Simulation summary

Calculations on Ga substituting for Si in BaSi2 (P4332) (1 in 16) with HSE06 yield a calculated widest DOS gap near the Fermi level E_F of 0.246 eV and a calculated HOMO-LUMO energy gap ΔE_HL of 0.000 eV. In experiments on undoped BaSi2 (orthorhombic, BaSi2 type, Pnma), the band gap is 1.3 eV (300 K, indirect; one of two listed values). With HISS, we obtain for the (100) facet of TlLu2F7 (Cmmm, #65) (10.3 Å film) a calculated minimum direct energy gap of 7.097 eV. Calculations on AlNb3As6O24 (R3, #146) with r2SCAN (remark: signs depend on the cell's orientation) yield a d33 (SHG) of -1.99 pm/V, a d11 (SHG) of -1.04 pm/V, a d22 (SHG) of 0.58 pm/V and a d31 (SHG) of 0.31 pm/V. With r2SCAN, we obtain for Rb4KU3O12 (Im-3m) a calculated band-gap energy (incl. SOC) of 0.00 eV.